DFT results

## distorted perovskite HfSrS3
r2SCAN results
elastic stiffness constant C44: 35.9 GPa
elastic stiffness constant C55: 50.5 GPa
elastic stiffness constant C66: 48.3 GPa